Fm-3m TaN(100) on R-3m CdCN2(11-20) by r2SCAN+rVV10 (remark: this method failed a lab check: work of separation) => work of separation 1.41 J/m²